r2SCAN meta-GGA run on orthorhombic Ti5Co6In (No. 65) finished: E above hull = 3 meV atom⁻¹, cohesion energy = 4.89 eV per atom, electronic DOS g(EF) = 0.36 per eV per atom, bare Sommerfeld coefficient = 10.1 mJ/(mol K²), crystallographic density Dx = 7.21 g/cc
r2SCAN meta-GGA run on orthorhombic K2CdO2 (No. 60) finished: heat capacity at constant volume (50 K) = 36.0 J/(mol K), heat capacity at constant volume (100 K) = 71.0 J/(mol K), heat capacity at constant volume (200 K) = 102.0 J/(mol K), heat capacity at constant volume (298 K) = 113.0 J/(mol K), heat capacity at constant volume (600 K) = 121.5 J/(mol K), heat capacity at constant volume (1000 K) = 123.5 J/(mol K)